- GaAlP2 (I-42d), Pm on Ga's site, in the growth that favours it most: r2SCAN with HSE06 band edges formation energy with the Fermi level at midgap 2.45 eV
- Y2W2O7 (C2/m): r2SCAN+U rms displacement u_rms of Y along [100] at T = 298 K 0.076 angstrom, u_rms(Y) along b at 298 K 0.074 angstrom, √⟨u_c²⟩ of Y at 298 K 0.074 angstrom, rms displacement u_rms of W along [100] at T = 298 K 0.056 angstrom, u_rms(W) along b at 298 K 0.054 angstrom, √⟨u_c²⟩ of W at 298 K 0.054 angstrom
- face-centered cubic Pd(111) on antifluorite K2Te(111): r2SCAN+rVV10 (remark: this method failed a lab check: work of separation) W_sep 1.06 J/m^2
- Lu2WO6 (P212121), interstitial H atom, in the growth regime where the defect forms most readily: r2SCAN with HSE06 band edges formation energy at the VBM for charge state +1 -2.47 eV, formation energy at the VBM for charge state 0 1.54 eV, formation energy at the VBM for charge state -1 5.97 eV
- Ca2FeSbO6 (P21/m): r2SCAN+U elastic constant C44 107 GPa, elastic constant C55 75.9 GPa, elastic constant C66 90.6 GPa, elastic constant C15 1.6 GPa, elastic constant C25 2.6 GPa, elastic constant C35 -2.2 GPa
- PdPt2Se4 (Fd-3m): r2SCAN V_zz(Pd) 0.00 ×10²¹ V/m², V_zz(Se) -3.01 ×10²¹ V/m², electric field gradient asymmetry η at the selenium nucleus 0.00
- ordered Na0.25Li0.75NbO3 (Im-3): HSE06 calculated energy band gap 3.8 eV
- ordered ScMgIn0.5Ga0.5 (P-6m2): r2SCAN ε_2^inter(0.5 eV) 41, ε_2^inter(0.75 eV) 35, ε_2^inter(1 eV) 38, ε_2^inter(1.25 eV) 23, ε_2^inter(1.5 eV) 24, ε_2^inter(2 eV) 14